DFT results

crystal; functional; remark; vibrational contribution to the entropy at 300 K [k_B per atom]; E_ZPE [meV atom⁻¹]
non-crystalline Al0.55Ca0.26P0.19O1.56; r2SCAN+rVV10; a learned potential made the glass; 1.88; 88.8
amorphous 77.2SiO2·16.9CaO·5.8Al2O3; r2SCAN+rVV10; a learned potential made the glass; 1.82; 97.7
amorphous Si55Al27B11Ti7 oxide; r2SCAN+rVV10; "a learned potential made the glass; the cells have voids"; 1.71; 102
amorphous Ge42Sb24Se23Te11; r2SCAN+rVV10; a learned potential made the glass; 5.04; 24.5
non-crystalline C–H (95 at.% C and 5 at.% H, 3.084 g/cm3); r2SCAN+rVV10; "a learned potential made the glass; the glass is under strong stress"; 0.419; 182
non-crystalline Nb0.48Hf0.3Ta0.14Ti0.08O2.31; r2SCAN+rVV10; a learned potential made the glass; 2.38; 71.0
amorphous Hf66Ba18Al16 oxide; r2SCAN+rVV10; a learned potential made the glass; 2.55; 67.0
a-B20Co20Fe55Y5; DFT (r2SCAN); a learned potential made the glass; 3.08; 47.5
non-crystalline In0.39Sn0.38Ga0.23O1.69; r2SCAN+rVV10; a learned potential made the glass; 2.48; 66.2
amorphous Fe75P18W7; DFT (r2SCAN); a learned potential made the glass; 3.48; 38.9
non-crystalline C0.51Si0.49 (2.469 g/cm3); r2SCAN+rVV10; "a learned potential made the glass; the glass is under strong stress"; 1.37; 95.8
amorphous Ge32As29Se39; r2SCAN+rVV10; a learned potential made the glass; 4.63; 28.4
a-B17Co64Fe19; DFT (r2SCAN); "a learned potential made the glass; some cells are partly ordered"; 3.12; 46.6
non-crystalline As15Se85; r2SCAN+rVV10; a learned potential made the glass; 5.29; 24.8
amorphous Hf31Zr29La21Ti19 oxide; r2SCAN+rVV10; a learned potential made the glass; 2.45; 65.9
non-crystalline Ta0.54Ge0.26Ti0.2O2.27; r2SCAN+rVV10; a learned potential made the glass; 2.32; 74.5
non-crystalline Ge39Se28Te33; r2SCAN+rVV10; a learned potential made the glass; 5.20; 23.9
non-crystalline HfScAlOxNy (Hf:Sc:Al = 67:28:5, O:N = 50:50); r2SCAN+rVV10; a learned potential made the glass; 2.39; 68.7
non-crystalline In0.5Ga0.31W0.19O1.785; r2SCAN+rVV10; a learned potential made the glass; 2.57; 67.4
non-crystalline Si0.59Al0.41O1.795; r2SCAN+rVV10; a learned potential made the glass; 1.71; 99.4
non-crystalline Ge8S55Sb19Te18; r2SCAN+rVV10; a learned potential made the glass; 4.53; 32.6
non-crystalline H14N8O10Si68 (2.371 g/cm3); r2SCAN+rVV10; a learned potential made the glass; 1.97; 93.7
non-crystalline As37Se63; r2SCAN+rVV10; a learned potential made the glass; 5.09; 26.0
non-crystalline Hf0.79Ti0.12Zr0.09O2; r2SCAN+rVV10; a learned potential made the glass; 2.38; 68.3